Task: estimate the r²SCAN result for rock-salt tin monoarsenide in No. 225.
Answer: volume of the conventional unit cell (Z = 4) 189.9 Å³ and volume per atom 23.74 Å³

Task: estimate the r²SCAN result for Cu2O in Pn-3m.
Answer: volume of the conventional unit cell 77.19 Å³, number of atoms in the cell 6 and volume per atom 12.86 Å³

Task: estimate the GGA-PBE result for spinel cadmium aluminum oxide.
Answer: volume of the conventional unit cell 609.0 Å³, number of formula units Z 8 and volume per atom 10.88 Å³

Q: What does r²SCAN give for orthorhombic aluminum trifluoride (AlF3) in No. 65?
A: The volume of the conventional unit cell is 198.7 Å³, the number of atoms in the cell is 16 and the volume per atom is 12.42 Å³.

Q: What does PBEsol+D3 give for NaI in Fm-3m?
A: The volume of the conventional unit cell (Z = 4) is 251.5 Å³.

Q: What does r²SCAN+rVV10 give for orthorhombic NaH2I in No. 59?
A: The volume of the conventional unit cell (Z = 2) is 193.3 Å³.

Q: What does rev-vdW-DF2 give for BiSb3Te6 in Pm?
A: The volume of the conventional unit cell is 336.9 Å³ and the number of atoms in the cell is 10.

Task: estimate the LDA result for tetragonal Sr2BiTaO6 in No. 123.
Answer: volume of the conventional unit cell (10 atoms) 147.3 Å³ and volume per atom 14.73 Å³

Task: estimate the r²SCAN+rVV10 result for trigonal praseodymium oxysulphide (Pr2O2S) in No. 164.
Answer: volume of the conventional unit cell 95.15 Å³ and number of atoms in the cell 5

Q: What does r²SCAN+U give for triclinic DyNiPtO4 in No. 2?
A: The volume of the conventional unit cell (Z = 2) is 158.5 Å³ and the volume per atom is 11.32 Å³.

Task: estimate the PBE0 result for monoclinic Mg8NiSc15O32 in No. 12.
Answer: volume of the conventional unit cell (112 atoms) 1319 Å³

Task: estimate the r²SCAN result for monoclinic CaSb2O4 in No. 11.
Answer: volume of the conventional unit cell (Z = 2) 239.4 Å³

Task: estimate the SevenNet-l3i5 (machine-learned potential) result for tetragonal Ti3RhNi2 in No. 123.
Answer: volume of the conventional unit cell (6 atoms) 85.19 Å³

Task: estimate the r²SCAN result for HgZn5S4Te2 in R3.
Answer: volume of the conventional unit cell (hexagonal axes) 842.8 Å³, number of atoms in the cell 36 and volume per atom 23.41 Å³

Task: estimate the MACE-MPA-0+D3(BJ) (machine-learned potential) result for triclinic AlClI2 in No. 1.
Answer: volume of the conventional unit cell (Z = 2) 248.7 Å³

Task: estimate the MS2 result for tetragonal Ni3Cu in No. 123.
Answer: volume of the conventional unit cell 42.13 Å³ and number of formula units Z 1

Task: estimate the GGA-PBEsol result for CaRuB in P4/nmm.
Answer: volume of the conventional unit cell (6 atoms) 124.7 Å³

Task: estimate the r²SCAN result for hexagonal CaAu3Ga2 in No. 194.
Answer: volume of the conventional unit cell 232.7 Å³ and number of atoms in the cell 12

Q: What does PET-OMAD-S (machine-learned potential) give for tetragonal MgAg2Zn in No. 123?
A: The volume of the conventional unit cell (4 atoms) is 65.12 Å³ and the volume per atom is 16.28 Å³.

Q: What does r²SCAN+rVV10 give for tetragonal BaPdF4 in No. 140?
A: The volume of the conventional unit cell (Z = 4) is 408.5 Å³.

Q: What does PET-OMat-S (machine-learned potential) give for V2Si2O7 in Fd-3m?
A: The volume of the conventional unit cell is 790.2 Å³, the number of atoms in the cell is 88 and the volume per atom is 8.980 Å³.

Task: estimate the r²SCAN+U result for triclinic Ca2Cr2O7 in No. 2.
Answer: volume of the conventional unit cell 283.1 Å³ and number of atoms in the cell 22

Task: estimate the PET-OMat-S (machine-learned potential) result for triclinic PtCu4Ni2 in No. 2.
Answer: volume of the conventional unit cell 84.58 Å³, number of formula units Z 1 and volume per atom 12.08 Å³

Task: estimate the r²SCAN result for tetragonal TiV5Mo2 in No. 139.
Answer: volume of the conventional unit cell 227.3 Å³ and number of formula units Z 2

Task: estimate the HSE result for tetragonal Cr3MnGa2 in No. 99.
Answer: volume of the conventional unit cell 71.70 Å³ and number of atoms in the cell 6

Q: What does PET-MAD-S 1.6 (machine-learned potential) give for rhombohedral Y2Pd6B in No. 166 (remark: doubtful)?
A: The volume of the conventional unit cell (hexagonal axes) is 438.6 Å³ and the number of atoms in the cell is 27.

Q: What does GGA-PBEsol give for trigonal MgHg7S4Se4 in No. 156?
A: The volume of the conventional unit cell is 428.9 Å³, the number of atoms in the cell is 16 and the volume per atom is 26.81 Å³.

Task: estimate the r²SCAN result for A15 Nb3In.
Answer: volume of the conventional unit cell (Z = 2) 149.4 Å³

Task: estimate the r²SCAN result for tetragonal Mg2ZnGa2 in No. 139.
Answer: volume of the conventional unit cell 179.7 Å³, number of atoms in the cell 10 and volume per atom 17.97 Å³

Task: estimate the PBE+D3(BJ) result for orthorhombic K2BiSbF12 in No. 65.
Answer: volume of the conventional unit cell 573.5 Å³ and number of atoms in the cell 32

Q: What does r²SCAN give for triclinic Cu4Ge2S2TeSe3 in No. 1?
A: The volume of the conventional unit cell is 255.4 Å³ and the number of atoms in the cell is 12.

Task: estimate the SevenNet-0 (machine-learned potential) result for tetragonal Rb2Cd2F4BrCl in No. 107.
Answer: volume of the conventional unit cell 505.4 Å³, number of formula units Z 2 and volume per atom 25.27 Å³